Simulation summary

crystal & space group & case & functional & remark & result \\
\hline
B1 BaSe & - & Se self-interstitial & HSE06 & further charges may be stable & transition level above valence band (+2/0) 0.41 eV; transition level below conduction band (+2/0) 2.39 eV; transition level above valence band (0/-2) 2.61 eV; transition level below conduction band (0/-2) 0.20 eV \\
PdSrBaSi$_{3}$ & Fmmm & - & r2SCAN & - & reflectance (450 nm) 34 %; reflectance (550 nm) 33 %; reflectance (633 nm) 37 %; reflectance (650 nm) 38 % \\
ReTaZnON$_{3}$(0 0 1) slab & P-4m2 & - & r2SCAN & - & surface energy 1.7 J/m2 \\
Sc8CoAl2 & Immm & - & r2SCAN & - & bulk modulus 68 GPa \\
In$_{2}$RhMg$_{2}$ & I4$_{1}$/amd & - & r2SCAN & - & plasma frequency 5.80 eV; rms Fermi velocity 7.90 ×10⁵ m/s; resistivity times mean free path 12.3 ×10⁻¹⁶ Ω m²; lowest plasma frequency 4.43 eV; highest plasma frequency 6.38 eV; resistivity times mean free path along best axis 10.5 ×10⁻¹⁶ Ω m² \\
Ta6IrSb & Pm-3 & - & r2SCAN & - & elastic constant (C11) 414 GPa; elastic constant (C12) 128 GPa; elastic constant (C44) 76.6 GPa \\
CdSiN$_{2}$ & Pna2$_{1}$ & - & r2SCAN & - & electron density of states mass 0.33 m_e; effective density of conduction states at 300 K 4.7e+18 per cm³; distance to the next conduction band 2.45 eV; hole mass 1.1 m_e; hole density of states mass 2.3 m_e; effective density of valence states at 300 K 8.8e+19 per cm³ \\
VLi$_{3}$O$_{4}$ & C2/m & - & PBEsol & - & bulk modulus 111 GPa \\
NpHgLiO$_{5}$ & C2/c & - & r2SCAN shifted to the HSE06 gap & - & refractive index at long wavelengths 2.14; electronic permittivity 4.60; refractive index at 589 nm 2.26; birefringence at long wavelengths 0.135; birefringence at 589 nm 0.172; onset of direct absorption at 1 per μm 2.78 eV \\
Au$_{6}$Pd$_{2}$Ti & C2/m & - & r2SCAN & - & colour CIELAB (L*) 87; colour CIELAB (a*) -3; colour CIELAB (b*) 4; colour CIELAB (C*) 5 \\
In$_{2}$ZnSe$_{2}$S$_{2}$ & C2 & - & r2SCAN and r2SCAN+rVV10 & - & largest Pockels coefficient 4.30 pm/V; largest n3r 69.0 pm/V; largest n3r over the permittivity along the field 7.11 pm/V \\
YbAuSb & P63mc & electrons & r2SCAN+SOC & The undoped crystal's own electrons and holes change the coefficient by 10 μV/K or more up to 10²¹ per cm³ at 300 K, up to 10²¹ at 600 K and up to 10²¹ at 900 K, and the second set's often at heavier doping and lower temperature too. Those values hang on the overlap, and on giving electrons and holes the same relaxation time. r2SCAN can close a real gap & highest power factor over relaxation time (300 K) 21 ×10¹⁰ W/(m K² s); highest power factor over relaxation time (600 K) 61 ×10¹⁰ W/(m K² s); highest power factor over relaxation time (900 K) 97 ×10¹⁰ W/(m K² s) \\
PbCoRh$_{2}$ & I4/mmm & [001], [100] shear strain component = +4.5% & optB86b-vdW & - & calculated band gap 0.0 eV \\
In$_{3}$Au$_{4}$Sb$_{3}$ & P3m1 & - & r2SCAN & - & permittivity at 633 nm (ε1) -17; permittivity at 633 nm (ε2) 25 \\
DySbI6 & C2 & - & r2SCAN+rVV10 shifted to the HSE06 gap & - & refractive index at long wavelengths 2.41; electronic permittivity 5.81; refractive index at 589 nm 2.64; birefringence at long wavelengths 0.065; birefringence at 589 nm 0.105; Abbe number 7.0 \\
SnGeS$_{3}$ & P2$_{1}$/c & Sn-on-Ge antisite, optimal growth conditions for forming the defect & r2SCAN+rVV10 with HSE06 band edges & further charges may be stable & formation energy with Fermi level in mid gap 0.39 eV \\
InSb$_{2}$S$_{4}$Cl & C2/m & Sn-on-Sb substitution, 4i site at (0.45, 0, 0.22) & r2SCAN+rVV10 with HSE06 band edges & further charges may be stable & zero phonon line (electron capture at charge 0) 1.55 eV; relaxation energy (electron capture at charge 0) 0.50 eV; mean phonon energy (electron capture at charge 0) 25 meV; lower bound on the Huang Rhys factor (electron capture at charge 0) 20.4; classical barrier to nonradiative capture (electron capture at charge 0) 0.55 eV; emission peak if radiative (electron capture at charge 0) 1.05 eV \\
Ca2PtSi2 & C2/m & - & r2SCAN & - & states at Fermi level with spin-orbit coupling 0.33 per eV per atom; cohesive energy with spin-orbit coupling 4.57 eV/atom \\
SnPd$_{2}$Y(1 1 0) slab & Fm-3m & 4.7 Å thick & WC & doubtful & density of states within about 0.2 eV of the Fermi level 0.529 states/eV per atom \\
CaFeO2I & C2/m & - & r2SCAN & - & mean spins with what they induce (Fe) 4.78 μB \\
Zr3Pd4As4 & Pm & - & HSE06+SOC & - & undoped Seebeck coefficient with scattering by density of states (300 K) 0 μV/K; undoped Seebeck coefficient with scattering by density of states (600 K) 0 μV/K; undoped Seebeck coefficient with scattering by density of states (900 K) 2 μV/K \\
Y2FeS4 & Pnma & - & r2SCAN+rVV10 & - & largest atomic moment 3.45 μB; magnetisation 0.00 T; lead of parallel spins over the best other order -8 meV per magnetic atom \\
Heusler FeCo2Ge & Fm-3m & -1.2% uniaxial strain along [110] & HSE06 & - & density of states within about 0.2 eV of the Fermi level 0.116 states/eV per atom; spin polarisation near the Fermi level 99.94 %; largest spin moment on one atom 3.308 μB; energy relative to the unstrained cell 1.454 meV/atom; uniaxial stress, positive in tension -3.410 GPa \\
monoclinic MgBa$_{2}$Si$_{2}$O$_{7}$ & - & F-on-O substitution, 8f position, fractional coordinates 0.11, 0.13, 0.13, synthesis conditions most favouring the defect & r2SCAN with HSE06 band edges & - & formation energy with Fermi level at valence band top (charge +1) -3.12 eV; formation energy with Fermi level at valence band top (charge -1) 7.08 eV \\